Calculated properties

We ran r2SCAN on BiCu2O3 in P21/c and found that its density of states at the Fermi level with spin-orbit coupling is 0.24 per eV per atom. When ZrPtIn in P-62c is calculated with r2SCAN, the density of states at the Fermi level with spin-orbit coupling is 0.26 per eV per atom. When Ta3Ru3Pt2 in Pmmm is calculated with r2SCAN, the density of states at the Fermi level with spin-orbit coupling is 0.66 per eV per atom and the binding energy per atom relative to free atoms (SOC included) is 6.93 eV atom⁻¹. We ran r2SCAN on WMnCoIr in Pmmm and found that its density of states at the Fermi level with spin-orbit coupling is 0.47 per eV per atom and its binding energy per atom relative to free atoms (SOC included) is 5.56 eV atom⁻¹. We ran r2SCAN on Ti5TaRh2 in I4/mmm and found that its density of states at the Fermi level with spin-orbit coupling is 0.77 per eV per atom and its binding energy per atom relative to free atoms (SOC included) is 5.56 eV atom⁻¹. When Mg2Pd5SnSi2 in P4/mbm is calculated with r2SCAN, the density of states at the Fermi level with spin-orbit coupling is 0.30 per eV per atom. When La6TeSe2S3 in C2/m is calculated with r2SCAN+rVV10, the density of states at the Fermi level with spin-orbit coupling is 0.44 per eV per atom. We ran r2SCAN on Sc6Mn2Bi in Immm and found that its density of states at the Fermi level with spin-orbit coupling is 0.51 per eV per atom. When LaCu2AlSn in P4/nmm is calculated with r2SCAN, the density of states at the Fermi level with spin-orbit coupling is 0.40 per eV per atom. We ran r2SCAN on NiAgSb2 in P-3m1 and found that its density of states at the Fermi level with spin-orbit coupling is 0.32 per eV per atom. When Hf2In2C in R-3m is calculated with r2SCAN, the density of states at the Fermi level with spin-orbit coupling is 0.33 per eV per atom. We ran r2SCAN on MnPtZn4 in P21/m and found that its density of states at the Fermi level with spin-orbit coupling is 0.28 per eV per atom and its binding energy per atom relative to free atoms (SOC included) is 2.68 eV atom⁻¹. We ran r2SCAN on Zr4CoPt in P4/mcc and found that its density of states at the Fermi level with spin-orbit coupling is 1.02 per eV per atom and its binding energy per atom relative to free atoms (SOC included) is 5.85 eV atom⁻¹. We ran r2SCAN+rVV10 on MnSbO in P4/nmm and found that its density of states at the Fermi level with spin-orbit coupling is 0.27 per eV per atom. We ran r2SCAN on Ag3NpSe4 in C2/m and found that its density of states at the Fermi level with spin-orbit coupling is 0.34 per eV per atom. When Sr2Pt2GaAl in Ibam is calculated with r2SCAN, the density of states at the Fermi level with spin-orbit coupling is 0.57 per eV per atom. We ran r2SCAN on ZnGa6Sn in P-1 and found that its density of states at the Fermi level with spin-orbit coupling is 0.33 per eV per atom. When Sc3Pt5 in Cmmm is calculated with r2SCAN, the density of states at the Fermi level with spin-orbit coupling is 0.46 per eV per atom and the binding energy per atom relative to free atoms (SOC included) is 5.90 eV atom⁻¹. When CaTa4N6 in Cmcm is calculated with r2SCAN, the density of states at the Fermi level with spin-orbit coupling is 0.16 per eV per atom and the binding energy per atom relative to free atoms (SOC included) is 6.85 eV atom⁻¹. We ran r2SCAN on Co2NiPt6 in Fmmm and found that its density of states at the Fermi level with spin-orbit coupling is 0.71 per eV per atom and its binding energy per atom relative to free atoms (SOC included) is 5.09 eV atom⁻¹. We ran r2SCAN on Sr2RhAu3Ga4 in P-4m2 and found that its density of states at the Fermi level with spin-orbit coupling is 0.50 per eV per atom. When LaYPt4In2 in P-6m2 is calculated with r2SCAN, the density of states at the Fermi level with spin-orbit coupling is 0.47 per eV per atom. We ran r2SCAN+rVV10 on Sr2LaSb2 in P-3m1 and found that its density of states at the Fermi level with spin-orbit coupling is 0.44 per eV per atom. We ran r2SCAN on LaAu6Si2 in P4/mmm and found that its density of states at the Fermi level with spin-orbit coupling is 0.36 per eV per atom. We ran r2SCAN on Hf2CuGe in P21/m and found that its density of states at the Fermi level with spin-orbit coupling is 0.73 per eV per atom. We ran r2SCAN on MgPtCuAl in F-43m and found that its density of states at the Fermi level with spin-orbit coupling is 0.28 per eV per atom and its binding energy per atom relative to free atoms (SOC included) is 4.22 eV atom⁻¹. We ran r2SCAN on SrAgAu2Ga2 in P-3m1 and found that its density of states at the Fermi level with spin-orbit coupling is 0.35 per eV per atom. When Hf5Mn4Rh in P4/mmm is calculated with r2SCAN, the density of states at the Fermi level with spin-orbit coupling is 0.74 per eV per atom and the binding energy per atom relative to free atoms (SOC included) is 5.06 eV atom⁻¹. When Sr2Pt4ZnSb3 in P-4m2 is calculated with r2SCAN, the density of states at the Fermi level with spin-orbit coupling is 0.39 per eV per atom. When La8PTe4S3 in R-3m is calculated with r2SCAN+rVV10, the density of states at the Fermi level with spin-orbit coupling is 0.35 per eV per atom. We ran r2SCAN on LaYIr2Al in Imm2 and found that its density of states at the Fermi level with spin-orbit coupling is 0.45 per eV per atom and its binding energy per atom relative to free atoms (SOC included) is 5.76 eV atom⁻¹. We ran r2SCAN on Ta2Co3Rh3 in Pmmm and found that its density of states at the Fermi level with spin-orbit coupling is 0.54 per eV per atom and its binding energy per atom relative to free atoms (SOC included) is 5.95 eV atom⁻¹.